Computed values

MoPd<sub>2</sub> (I4/mmm); DFT-PBEsol; cell volume V 87.77 Å³; number of atoms in the cell 6